First-principles data

Task: estimate the GGA-PBEsol result for WV3O8 (space group Cmmm) (remark: other calculations of this phase find no net moment).
Answer: magnetic moment 4.48 μB per formula unit

Task: estimate the r²SCAN result for double perovskite Gd2ZnTiO6.
Answer: total spin moment per formula unit 0.00 μB

Task: estimate the HSE result for AlPN2 (space group Cc).
Answer: total magnetic moment per formula unit 0.00 μB

Task: estimate the r2SCAN+rVV10 result for La2CoZnB (space group P4/nmm) (remark: the magnetic order is undecided).
Answer: total magnetic moment 0.21 μB/formula unit